Computed values

| formula | method | remark | result |
|---|---|---|---|
| interface between Li(110) and Sr-terminated orthorhombic perovskite-structured SrHfO3(010) | r2SCAN+rVV10 with HSE06 band edges | - | ΦBn 1.67 eV |
| PtSb(10-10)/LiCoO2(10-14) | r2SCAN+rVV10 with HSE06 band edges | this method failed a lab check: a barrier's change between two metals on one substrate | ΦBn 2.47 eV; ΦBp 1.79 eV |
| GaN(10-10) covered by CuSe2 | r2SCAN with HSE06 band edges | this method failed its lab check | ΦBn 1.56 eV; ΦBp 1.60 eV |
| PtZn on ZnO(10-10) | r2SCAN with HSE06 band edges | this method failed its lab check | ΦBn 0.17 eV; ΦBp 2.33 eV |
| CdTe(001) covered by Dy | r2SCAN with HSE06 band edges | this method failed a lab check: a barrier's change between two contacts on one III–V crystal; this method failed a lab check: a barrier's change between two nitrides or other such compounds on Si or Ge; 4f levels left out | ΦBn -0.15 eV; ΦBp 1.39 eV |
| monolayer SnS2 on RuO2(110) | r2SCAN+rVV10 with HSE06 band edges | this method failed a lab check: a barrier's change between two contacts, against spectra | ΦBn 0.641 eV; ΦBp 1.822 eV |
| Hf(0001)/Sr2B2O5(001) | r2SCAN+rVV10 with HSE06 band edges | this method failed a lab check: a barrier's change between two metals on one substrate | ΦBn 1.44 eV; ΦBp 4.72 eV |
| Ni3Sn4(001)/Si(100) | r2SCAN+rVV10 with HSE06 band edges | this method failed a lab check: a barrier's change between two metals on one substrate | ΦBn 0.75 eV; ΦBp 0.37 eV |
| interface between Sn(100) and zircon-structured HfSiO4(100) | r2SCAN+rVV10 with HSE06 band edges | - | ΦBn 2.64 eV |
| TaGe2(0001)/InGaSb2(100) [zincblende (110)] | r2SCAN+rVV10 with HSE06 band edges | this method failed a lab check: a barrier's change between two metals on one substrate | ΦBn 0.06 eV; ΦBp 0.06 eV |
| SiGe(001) covered by LuSi | r2SCAN with HSE06 band edges | - | ΦBn 0.439 eV; ΦBp 0.595 eV |
| Nb5N6(10-10)/MgSiN2(010) | r2SCAN+rVV10 with HSE06 band edges | this method failed a lab check: a barrier's change between two metals on one substrate | ΦBn 2.64 eV; ΦBp 2.95 eV |
| P213 CoSi(110) on I41/a NbO2(100) | r2SCAN+rVV10 with HSE06 band edges | this method failed a lab check: a barrier's change between two metals on one substrate | ΦBn 0.42 eV; ΦBp 1.10 eV |
| interface between Pt3Sn(111) and zircon-structured ZrSiO4(100) | r2SCAN+rVV10 with HSE06 band edges | - | ΦBn 2.59 eV |
| TaPd3 on GaAs(110) | r2SCAN with HSE06 band edges | this method failed its lab check | ΦBn 0.54 eV; ΦBp 0.69 eV |
| ScCu on AlN(0001) | r2SCAN with HSE06 band edges | this method failed its lab check | ΦBn 3.01 eV; ΦBp 2.60 eV |